DFT results

r2SCAN meta-GGA gives Mg3Al2Ge3P8 in P-4 a unit-cell volume (16 atoms) of 345.6 Å³.

HSE06+D3 predicts that gamma-H4NBr in P4/nmm has a cell volume of 134.5 Å³ and a number of formula units Z of 2.